First-principles data

At the DFT-PBEsol level, MoWCGe [P3m1] shows an electronic density of states near the Fermi level (within about 0.2 eV) of 0.368 states/eV per atom, an average band velocity magnitude at EF of 4.563 10⁵ m/s, a Voigt–Reuss–Hill shear modulus of 162.5 GPa, a Hill Young's modulus EH of 407.3 GPa, an elastic modulus C11 of 431.8 GPa and an elastic modulus C12 of 173.6 GPa. At the r²SCAN+rVV10 level, K2GeI6 [P4/mnc] shows a net magnetization of 0.00 Bohr magnetons per atom.